DFT results

Within HSE06, a vacancy–Mg defect pair (V_In–Mg_In) in bixbyite In2O3 (remark: the host may rearrange around Mg_In–v_In(+1); the host may rearrange around v_In(+1)) is found to have a binding energy (positive if they attract) (Mg_In(0) + v_In(+1) → Mg_In–v_In(+1)) of 1.10 eV. Within PBE0, a C–C defect pair (C_B–C_B) in hexagonal BN is found to have a binding energy (positive if they attract) (C_B(+1) + C_B(+1) → C_B–C_B(+2)) of -1.48 eV, a binding energy (positive if they attract) (C_B(0) + C_B(+1) → C_B–C_B(+1)) of 0.08 eV, a binding energy (positive if they attract) (C_B(0) + C_B(0) → C_B–C_B(0)) of -0.11 eV and a binding energy (positive if they attract) (C_B(-1) + C_B(0) → C_B–C_B(-1)) of 0.04 eV. Within HSE06, a H–vacancy defect pair (H_i–V_Hf) in zircon-type HfSiO4 (remark: the host may rearrange around v_Hf–H_i(+2); the host may rearrange around v_Hf(+2)) is found to have a binding energy (positive if they attract) (Fermi level at the valence band's top) of 0.83 eV. Hf on Zr's site next to interstitial H in monoclinic ZrO2 (space group P21/c) was studied in r²SCAN, where its binding energy (positive if they attract) (Hf_Zr(0) + H_i(+1) → Hf_Zr–H_i(+1)) equals 0.01 eV and its binding energy (positive if they attract) (Hf_Zr(0) + H_i(-1) → Hf_Zr–H_i(-1)) equals 0.02 eV. An O–B defect pair (O_i–B_Si) in diamond cubic Si (space group #227) was studied in HSE06, where its binding energy (positive if they attract) (Fermi level at the valence band's top) equals 0.23 eV, its binding energy (positive if they attract) (Fermi level at mid-gap) equals 0.23 eV, its binding energy (positive if they attract) (Fermi level at the conduction band's bottom) equals 0.23 eV and its binding energy (positive if they attract) (between neutral defects) equals 0.23 eV. P on Si's site next to Si on N's site in β-Si3N4 (space group P63/m) was studied in HSE06 (remark: P_Si–Si_N(0) can rearrange into a lower defect; P_Si–Si_N can rearrange into a lower defect), where its binding energy (positive if they attract) (between neutral defects) equals 4.76 eV. Within PBE0, a vacancy–C defect pair (V_O–C_Si) in quartz (SiO2) (space group #154) (remark: some electrons of C_Si–v_O(-3) may be the host's own; C_Si–v_O(-3) may not be converged; some electrons of C_Si(-2) may be the host's own; the host may rearrange around C_Si(-2)) is found to have a binding energy (positive if they attract) (C_Si(-2) + v_O(-1) → C_Si–v_O(-3)) of 1.64 eV. N on O's site next to a vacancy of O in θ-Al2O3 (space group C2/m) was studied in r²SCAN, where its binding energy (positive if they attract) (N_O(+1) + v_O(+2) → N_O–v_O(+3)) equals -0.89 eV, its binding energy (positive if they attract) (N_O(-1) + v_O(+2) → N_O–v_O(+1)) equals 1.58 eV and its binding energy (positive if they attract) (N_O(-1) + v_O(0) → N_O–v_O(-1)) equals 0.23 eV. O on C's site next to interstitial F in 4H-SiC (space group P63mc) was studied in HSE06, where its binding energy (positive if they attract) (O_C(+2) + F_i(-1) → O_C–F_i(+1)) equals 2.99 eV and its binding energy (positive if they attract) (O_C(+1) + F_i(-1) → O_C–F_i(0)) equals 2.24 eV. In on Hf's site next to interstitial F in monoclinic HfO2 (space group P21/c) was studied in HSE06 (remark: In_Hf–F_i can rearrange into a lower defect; F_i can rearrange into a lower defect), where its binding energy (positive if they attract) (Fermi level at mid-gap) equals -0.06 eV and its binding energy (positive if they attract) (Fermi level at the conduction band's bottom) equals -0.06 eV. Within r²SCAN, a Zn–Zn defect pair (Zn_Sn–Zn_Sn) in rutile SnO2 (remark: the host may rearrange around Zn_Sn–Zn_Sn(0)) is found to have a binding energy (positive if they attract) (Zn_Sn(0) + Zn_Sn(0) → Zn_Sn–Zn_Sn(0)) of 0.91 eV. Within PBE0, a H–Al defect pair (H_i–Al_Hf) in ordered Hf0.5Zr0.5O2 (space group #7) (an ordered alloy) is found to have a binding energy (positive if they attract) (Al_Hf(0) + H_i(+1) → Al_Hf–H_i(+1)) of 0.27 eV, a binding energy (positive if they attract) (Al_Hf(-1) + H_i(+1) → Al_Hf–H_i(0)) of 0.80 eV and a binding energy (positive if they attract) (Al_Hf(-1) + H_i(-1) → Al_Hf–H_i(-2)) of 0.00 eV. Within r²SCAN, a vacancy–Be defect pair (V_Ga–Be_Ga) in zincblende GaAs (remark: Be_Ga–v_Ga can rearrange into a lower defect; v_Ga can rearrange into a lower defect) is found to have a binding energy (positive if they attract) (Be_Ga(-1) + v_Ga(-1) → Be_Ga–v_Ga(-2)) of -0.23 eV, a binding energy (positive if they attract) (Be_Ga(-1) + v_Ga(-2) → Be_Ga–v_Ga(-3)) of -0.39 eV and a binding energy (positive if they attract) (Be_Ga(-1) + v_Ga(-3) → Be_Ga–v_Ga(-4)) of -0.89 eV. Mg on Ga's site next to S on N's site in wurtzite GaN (space group P63mc) was studied in HSE06, where its binding energy (positive if they attract) (Fermi level at the valence band's top) equals 0.51 eV, its binding energy (positive if they attract) (Fermi level at mid-gap) equals 0.64 eV, its binding energy (positive if they attract) (Fermi level at the conduction band's bottom) equals 0.64 eV and its binding energy (positive if they attract) (between neutral defects) equals 3.71 eV. B on Al's site next to Li on Al's site in wurtzite AlN (space group P63mc) was studied in HSE06 (remark: the host may rearrange around B_Al–Li_Al(+2)), where its binding energy (positive if they attract) (Fermi level at the valence band's top) equals 0.50 eV.